antifluorite dimagnesium germanide, hydrogen interstitial, in the growth that favours it most by r2SCAN with HSE06 band edges => formation energy (E_F = E_g/2) 1.72 eV
CdSiSe2S [C2221] by r2SCAN meta-GGA => bulk modulus B 29 GPa
C₂₀H₃₀MnN₁₆O₄S₂ [P-1, #2] by r2SCAN+rVV10 => rigidity modulus 4.6 GPa, tensile modulus 12.4 GPa, Poisson ratio (ν) 0.36, D_calc 1.54 g/cm³, bulk modulus −V(∂P/∂V) 13.2 GPa, universal anisotropy index A^U 2.8
Cd₃MnTe₄ [Pmm2, #25] by r2SCAN+rVV10 => rigidity modulus 13 GPa, tensile modulus 36 GPa
SmYO₂(O₂) [Cm, #8] by r2SCAN meta-GGA (remark: 4f levels left out) => E above hull 6 meV per atom, D_calc 6.29 g/cm³
CaCo2B2 [Fddd] by r2SCAN meta-GGA => ε_2^inter(0.5 eV) 41, ε_2^inter(0.75 eV) 28, ε_2^inter(1 eV) 38, ε_2^inter(1.25 eV) 27, ε_2^inter(1.5 eV) 27, ε_2^inter(2 eV) 20
Hf10Ga6C [P-31m], (10-11) surface, 8.7 Å film by DFT (PBEsol) => N(E) within ~0.2 eV of E_F 0.929 states/eV per atom
CoPt3 [Cmmm] by r2SCAN meta-GGA => rigidity modulus 99 GPa, tensile modulus 262 GPa
Nb₂CoRu₅B₂ [P4/mbm, #127] by r2SCAN meta-GGA => main component V_zz of the EFG tensor at Nb 4.04 ×10²¹ V/m², niobium electric field gradient (EFG) asymmetry parameter 0.50, magnitude of C_Q(Nb) 31.3 MHz, frequency of the uppermost Nb NQR line 5.10 MHz, main component V_zz of the EFG tensor at Co 1.85 ×10²¹ V/m², cobalt electric field gradient (EFG) asymmetry parameter 0.00
SrCoRuO₅ [C2/c, #15] by HSE06 hybrid DFT => computed direct gap E_g^dir 1.95 eV
Y₂CuAuAl₆ [P4mm, #99] by r2SCAN meta-GGA => computed electronic band gap 0.0 eV
AuAlSe₂ [P4₂/m, #84] by r2SCAN+rVV10 => E above hull 66 meV per atom, cohesion energy 3.82 eV/atom, D_calc 5.77 g/cm³, ΔH_f (incl. SOC) -0.562 eV/atom